{"formula": "SrYF5", "sg": "C2/c, no. 15", "xc": "r2SCAN", "unit-cell volume [Å³]": 380.5, "number of atoms in the cell": 28}
{"formula": "WMoSi", "sg": "Pmmn, no. 59", "xc": "r2SCAN", "unit cell volume (Z = 2) [Å³]": 89.13}
{"formula": "Ag2S3", "sg": "R-3m", "xc": "rVV10", "volume of the unit cell (hexagonal axes, Z = 3) [Å³]": 282.0}
{"formula": "L12 PdPt3", "xc": "r2SCAN", "cell volume V (Z = 1) [Å³]": 60.72}